DFT results

We ran G0W0@r2SCAN, with spin-orbit coupling where it matters, at 300 K on Zn2SiO4 (space group I-42d) and found that its DOS mass of holes m<sub>dh</sub> from G0W0 quasiparticle bands is 14.70 mₑ.

When rutile GeO<sub>2</sub> (start: r²SCAN, carriers: holes) is calculated with G0W0@r2SCAN, with spin-orbit coupling where it matters, at 300 K, the DOS mass of holes m<sub>dh</sub> from G0W0 quasiparticle bands is 1.41 mₑ.